Simulation summary

According to r2SCAN, Fr2AgCuF6 in I4/mmm has a nearest-neighbour Cu–F distance of 1.93 Å, a nearest-neighbour Ag–F distance of 2.33 Å and a nearest-neighbour Fr–F distance of 3.11 Å.
At the r2SCAN level, LaTiSn in P4/nmm shows a La 5d orbital occupancy per atom of 2.2, an occupied La 5d band center relative to the Fermi level of -1.46 eV, a La 4f orbital occupancy per atom of 0.1, an occupied La 4f band center relative to the Fermi level of -1.15 eV, a Ti 3d orbital occupancy per atom of 2.8 and an occupied Ti 3d band center relative to the Fermi level of -1.12 eV.